According to MACE-MPA-0 (machine-learned potential), ZnPt4 (#87) has a lowest optical-branch frequency at the BZ center (negative for an imaginary mode) of 78.85 cm⁻¹.

According to HSE06 hybrid DFT, F_O in CaTe2O5 (#14) (4e site (0.48, 0.61, 0.09)) has a transition level ε(+1/−1) measured from the VBM of 3.10 eV and a transition level ε(+1/−1) measured down from the CBM of 1.61 eV.

At the HSE06 hybrid DFT level, Heusler FeCo2Ge shows a mean atomic volume of 12 Å³/atom.

At the r2SCAN+U level, MgFeCrO4 (P4122) (at 300 K) shows a lattice contribution to the thermal conductivity parallel to a of 34 W m⁻¹ K⁻¹, a b-direction phonon thermal conductivity kph of 34 W m⁻¹ K⁻¹ and a κL along c of 35 W m⁻¹ K⁻¹.

At the PBE+D3 level, double perovskite TaYSr2O6 shows a high-frequency dielectric constant ε∞ of 4.36.

According to r2SCAN+rVV10, V2MgSe3 (#194) has a K0 of 81 GPa.

At the HSE06 hybrid DFT level, Ca on Mo's site in 2H-MoS2 (P63/mmc) (remark: further charges may be stable) shows a transition level ε(0/−1) measured from the VBM of 0.20 eV, a transition level ε(0/−1) measured down from the CBM of 1.26 eV, a transition level ε(−1/−2) measured from the VBM of 0.81 eV and a transition level ε(−1/−2) measured down from the CBM of 0.64 eV.

According to r2SCAN+rVV10 with HSE06 band edges, Br_Se in CdSe (#186) (2b position, (x, y, z) = (1/3, 2/3, 0.44), growth chemical potentials giving the defect its lowest E_form) has an energy of formation for net charge +1 with the electron chemical potential at the VBM of -1.01 eV and an energy of formation for net charge 0 with the electron chemical potential at the VBM of 0.53 eV.

According to r2SCAN+U, MnCoSeO6 (#15) has an energy above the hull (EAH) of 119 meV per atom and a mass density of 5.59 g cm⁻³.

According to MACE-MPA-0 (machine-learned potential), SnIn5Ni6 (#155) has a shear sound speed (polycrystalline) of 1.740 km s⁻¹ and a Debye characteristic temperature from elastic data of 222.9 K.

According to r2SCAN meta-GGA, UThMgO6 (#163) has a Mg-site Vzz of 0.32 ×10²¹ V/m², a η of the EFG at Mg of 0.00, a magnitude of CQ(Mg) of 1.55 MHz, a highest nuclear quadrupole resonance frequency of magnesium of 0.464 MHz, a Th-site Vzz of -9.72 ×10²¹ V/m² and a η of the EFG at Th of 0.00.

According to r2SCAN meta-GGA, CaCu2GaF8 (C2/m) (remark: has imaginary modes) has a minimum phonon frequency (negative if imaginary) of -26 cm⁻¹.

According to PET-MAD, harmonic, on a structure that the potential relaxed and DFT didn't, Be2Cd3O5 (#29) has a MLIP-predicted lowest ω_opt(Γ) (< 0 if imaginary) of 25 cm⁻¹, a highest zone-centre mode wavenumber from an ML force field neglecting LO/TO splitting of 986 cm⁻¹, a lowest cell-doubling zone-boundary phonon frequency (MLIP, imaginary modes shown as negative) of 13 cm⁻¹, a MLIP minimum phonon frequency ω_min (negative if imaginary, otherwise 0) of 0 cm⁻¹, a MLIP maximum phonon frequency of 1006 cm⁻¹ and an average vibrational frequency calculated with a machine-learned force field of 381 cm⁻¹.

At the r2SCAN shifted to the HSE06 gap level, Ac3LiB2O8 (#164) shows a n∞ of 1.95, a high-frequency dielectric constant ε∞ of 3.79, a refractive index n (λ = 589 nm) of 1.97, an optical anisotropy Δn in the long-wavelength limit of 0.037, a birefringence at 589 nm of 0.039 and a νd of 55.

At the HSE06 hybrid DFT level, Sc_Zr in SnZrS4 (#4) (1 out of 4) shows a theoretical largest Eg near the Fermi energy of 1.480 eV and a theoretical energy separation between the highest filled and lowest empty states of 0.000 eV.

According to r2SCAN meta-GGA, an isolated As impurity in WGe2 (#139) (remark: it replaces Ge) has an enthalpy of dissolution per solute atom at saturation of 0.45 eV and a solute-induced volume change of 1.1 Å³ per solute atom.